Formula  Space group  Method  Ratio of the heavier carrier's mean mass to the lighter one's in r2SCAN
CsLuZnSe₃  #63  derived from a calculation of effective masses (r2SCAN on HSE06's structure, without spin-orbit coupling)  1.27